Calculated properties

According to the study of adsorption in HSE06+D4 (starting from r²SCAN's structures), the (011) facet of Pd₄GeAs₃ in Pm, No. 6 has a hydrogen adsorption energy E_ads at the HSE06-D4 level of -0.14 eV.